{"formula": "MnCo3Ni3B3", "sg": "#186", "xc": "r2SCAN", "magnetic moment per formula unit [μB]": 8.02}
{"formula": "Bi7Cu11Sb5S23", "sg": "#6", "xc": "r2SCAN", "magnetic moment per formula unit [μB]": 0.00}
{"formula": "wurtzite MnN", "xc": "r2SCAN", "remark": "the magnetic order is undecided", "magnetic moment per formula unit [μB]": 0.00}
{"formula": "Y2Si2O7", "sg": "P21/m", "xc": "HSE06", "magnetic moment per formula unit [μB]": 0.00}